Computed values

Crystal & Space group & Method & Remark & Mixing energy relative to K$_{2}$SrZn$_{2}$S$_{4}$ and K$_{2}$SrZn$_{2}$Se$_{4}$ in the C2/m structure [meV per atom] \\
\hline
K$_{2}$SrZn$_{2}$Se$_{2}$S$_{2}$ & No. 8 & HSE03 & doubtful: it includes the strain energy of another functional's geometry & 4.474 \\